Computed values

IrSc2O5 [R-3m, no. 166] by r2SCAN meta-GGA => enthalpy of formation -2.51 eV atom⁻¹
Al2Mg15Ba2 [R-3m, no. 166] by r2SCAN meta-GGA => dNN(Al–Al) 2.78 Å, dNN(Mg–Mg) 3.00 Å, nearest-neighbour Ba–Al distance 3.71 Å
NiTa4 [I4/m, no. 87] by HSE06 hybrid DFT => calculated band-gap energy 0.00 eV
Ni2GaSi [P4/mmm] by r2SCAN meta-GGA => resistivity–mean free path product along the worst axis 16.1 ×10⁻¹⁶ Ω m²